Computed values

According to r2SCAN, Ba3AgAuO5 (C2/c) has a crystal density of 7.40 g cm⁻³, an energy above the convex hull of competing phases of 13 meV/atom and a cohesive energy of 4.57 eV atom⁻¹.
According to PBE, LaMnC (P4_2/mmc) has a maximum local magnetic moment of 2.38 Bohr magnetons, a magnetization of 0.00 T, a Fermi-level spin polarization magnitude of 0.0 % and an energetic preference for ferromagnetism over the lowest-lying alternative ordering of -18 meV per magnetic atom.
At the r2SCAN level, the (10-12) surface of AcCuSi (P63/mmc) shows a workfunction of 3.20 eV.
According to r2SCAN, MgAg5Zn4 (C2221) has an E_form of -0.09 eV atom⁻¹.
At the r2SCAN level, Sr2ZrO3 (Immm) shows a cell volume per atom of 16.9 A^3/atom.
According to PBEsol, ZrTiO4 (Pmma) (-1.5% biaxial strain in the (001) plane) has an average electronic part of the relative permittivity of 5.488 and a n_∞ (orientational average) of 2.343. Measurements on ZrTiO4 (Pbcn) find a refractive index of 2.2 (film, at 500 nm).
At the HSE06@PBE level, HfWO5 (Pmn2_1) (-1.5% uniaxial strain along [100], other dimensions held) shows a computed lowest direct bandgap of 2.545 eV.
According to r2SCAN, LiLaC4 (C2) has an E_form of 0.14 eV atom⁻¹.